{"formula": "Ce₂SbON", "sg": "I4̄m2, tetragonal", "xc": "r²SCAN", "electrons per atom (filled shells, Sb 5p)": 3.6, "band centre from the valence band top (filled shells, Sb 5p) [eV]": -1.68, "electrons per atom (filled shells, O 2p)": 4.6, "band centre from the valence band top (filled shells, O 2p) [eV]": -5.01, "electrons per atom (filled shells, N 2p)": 3.7, "band centre from the valence band top (filled shells, N 2p) [eV]": -3.00}
{"formula": "PtAuTe4", "sg": "C2/m", "xc": "r2SCAN+rVV10", "electrons per atom (filled shells, Pt 5d)": 8.8, "band centre from the Fermi level (filled shells, Pt 5d) [eV]": -4.19, "electrons per atom (filled shells, Au 5d)": 9.5, "band centre from the Fermi level (filled shells, Au 5d) [eV]": -5.03, "electrons per atom (filled shells, Te 5s)": 1.9, "band centre from the Fermi level (filled shells, Te 5s) [eV]": -11.84}